First-principles data

Compound; Space group; System; Theory; Result
PtIn2; Fm-3m; Pt 4f7/2 core level; HSE; core-electron binding energy (CEBE) measured from the Fermi level 70.55 eV
intermetallic BaGaSn; P6_3/mmc, hexagonal; Ga 2p XPS peak, reference: gallium, in space group 64; r²SCAN; "core-electron binding energy (CEBE) measured from the Fermi level 1116.31 eV; XPS chemical shift -0.09 eV; initial-state contribution to the binding energy shift -0.05 eV; BE shift due to core-hole screening -0.03 eV"
Ti6O (titanium oxide); P-31m, trigonal; O 1s XPS peak; HSE; core-electron binding energy (CEBE) measured from the Fermi level 531.32 eV
Sc2CoSi2; C2/m; Si 2p core level, reference: silicon, in space group 227; r²SCAN; "core-electron binding energy (CEBE) measured from the Fermi level 98.19 eV; XPS chemical shift -0.60 eV; initial-state contribution to the binding energy shift -0.29 eV; BE shift due to core-hole screening -0.31 eV"
Ba3ZrRu2O9; P63/mmc; Zr 3d core level, reference: zirconium, in space group 194; r²SCAN; "core-electron binding energy (CEBE) measured from the Fermi level 180.09 eV; XPS chemical shift 1.29 eV; initial-state contribution to the binding energy shift 0.03 eV; BE shift due to core-hole screening 1.26 eV"
intermetallic ScPtZn; Cmcm, orthorhombic; Sc 2p XPS peak, reference: scandium, in space group 194; r²SCAN; "core-electron binding energy (CEBE) measured from the Fermi level 398.84 eV; XPS chemical shift 0.54 eV; initial-state contribution to the binding energy shift 0.24 eV; BE shift due to core-hole screening 0.29 eV"
Hf5Te4 (hafnium telluride); I4/m, tetragonal; Te 3d XPS peak, reference: NiTe2, in space group 164; r²SCAN; "core-electron binding energy (CEBE) measured from the Fermi level 573.27 eV; XPS chemical shift 0.65 eV; initial-state contribution to the binding energy shift 0.04 eV; BE shift due to core-hole screening 0.61 eV"
α-Ta5Si3; I4/mcm, tetragonal; Ta 4f XPS peak, reference: tantalum, in space group 229; r²SCAN; "core-electron binding energy (CEBE) measured from the Fermi level 22.34 eV; XPS chemical shift 0.74 eV; initial-state contribution to the binding energy shift 0.63 eV; BE shift due to core-hole screening 0.11 eV"